According to r2SCAN+U+rVV10, CuSbF5 (No. 15) has an electrons per atom (filled shells, F 2p) of 5.7 and a band centre from the valence band top (filled shells, F 2p) of -3.34 eV. According to WC, Fe5Al3 (No. 65) (uniaxial [001] strain of +1.5%) has a net moment of 0.41 μB per atom. At the r2SCAN+D3(BJ) level, an ultrathin sheet of InGaS2 (No. 186) (3-layer-thick film) shows a cleavage energy of 0.28 J/m². At the r2SCAN with HSE06 band edges level, a carbon substitutional on arsenic in InAl3As4 (No. 215) (in the growth limit that most favours this defect) shows a formation energy with Fermi level at valence band top (charge 0) of 2.31 eV and a formation energy with Fermi level at valence band top (charge -1) of 2.40 eV.